Simulation summary

Mg2MnSnO6 in R3 | r²SCAN+U | Mg RMS displacement per axis at 0 K 0.048 Å | Mn RMS displacement per axis at 0 K 0.033 Å | Sn RMS displacement per axis at 0 K 0.029 Å | O RMS displacement per axis at 0 K 0.051 Å
IrCoGe4 in P4/mmm, (101) surface, 13.3 Å film | OFR2 (remark: doubtful: it includes the strain energy of another functional's geometry) | surface energy γ 0.94 J/m²
Sr2GaGeN in P21/m | r²SCAN | modulus of elasticity in shear 36.5 GPa | modulus of elasticity 89.2 GPa | Poisson's ratio 0.22 | density ρ 4.71 g/cm³ | modulus of hydrostatic compression 51.8 GPa | universal elastic anisotropy (A_U) 0.34
Zr3Ir in Cmcm | r²SCAN | Zr-4d N(E_F) per eV per Zr atom 1.15 | Ir-5d N(E_F) per eV per Ir atom 0.36
Mg5PdAl in P4/mmm | r²SCAN | incompressibility 55 GPa
BaAu2SnSeS3 in P1, 119Sn Mössbauer spectroscopy | r²SCAN+rVV10 | isomer shift at Sn nuclei (CaSnO3 or SnO2 standard) 1.53 mm/s | Sn Mössbauer ΔE_Q 0.14 mm/s | principal EFG component V_zz at the Sn site -1.50 ×10²¹ V/m² | EFG asymmetry parameter η at the Sn site 0.94
MoF5 in Pbcm | r²SCAN+U+rVV10 | avg. Bader vol. (Mo) 9.2 Å3 | avg. Bader vol. (F) 14.9 Å3
ScHfSnN in P-6m2 | HSE06 | density of states within about 0.2 eV of the Fermi energy 0.289 states/eV per atom
CaAgScS3 in P21/m | r²SCAN | F_vib(50 K) 34 meV atom⁻¹ | F_vib(100 K) 30 meV atom⁻¹ | F_vib(200 K) 12 meV atom⁻¹ | F_vib(298 K) -17 meV atom⁻¹ | F_vib(600 K) -147 meV atom⁻¹ | F_vib(1000 K) -379 meV atom⁻¹
ScTiP in P4/nmm | r²SCAN | worst-axis ρ_0λ 29.1 ×10⁻¹⁶ Ω m² | transport spin polarisation 22 %
Cs2PaCl6 in Fm-3m | r²SCAN+rVV10 shifted to the HSE06 gap | RI (long-wavelength limit) 1.68 | electronic part of the relative permittivity (ε_el) 2.82 | RI at 589 nm 1.70 | Abbe's number 49 | direct absorption onset at α = 1 μm⁻¹ 4.54 eV | calculated E_onset − E_g 1.13 eV
Cs3Cu3As2 in R-3m | r²SCAN | average electronic part of the relative permittivity 6.302 | zero-frequency electronic refractive index (directional average) 2.510